DFT results

orthorhombic CaAg5Sn2 [Immm] / r2SCAN meta-GGA / bandwidth of hyperbolic dispersion 0.00 eV / average interband dielectric loss factor ε″ over the 800–2500 nm band 29
Ca2Pd2Au [Immm] / r2SCAN meta-GGA / bandwidth of hyperbolic dispersion 0.00 eV / average interband dielectric loss factor ε″ over the 800–2500 nm band 21
La2HgC2 [C2/c] / r2SCAN meta-GGA / bandwidth of hyperbolic dispersion 0.00 eV / average interband dielectric loss factor ε″ over the 800–2500 nm band 31
CaNi2Ga2 [I4/mmm] / r2SCAN meta-GGA / bandwidth of hyperbolic dispersion 0.00 eV / average interband dielectric loss factor ε″ over the 800–2500 nm band 31
monoclinic MgAg4Sn [C2/m] / r2SCAN meta-GGA / bandwidth of hyperbolic dispersion 0.00 eV / average interband dielectric loss factor ε″ over the 800–2500 nm band 48
tetragonal BaPd2GaSb [P4/nmm] / r2SCAN meta-GGA / bandwidth of hyperbolic dispersion 0.00 eV / average interband dielectric loss factor ε″ over the 800–2500 nm band 32
tetragonal La2Au3Zn4Sn [P-4m2] / r2SCAN meta-GGA / bandwidth of hyperbolic dispersion 0.00 eV / average interband dielectric loss factor ε″ over the 800–2500 nm band 36
YScZn3 [C2/m] / r2SCAN meta-GGA / bandwidth of hyperbolic dispersion 0.00 eV / average interband dielectric loss factor ε″ over the 800–2500 nm band 48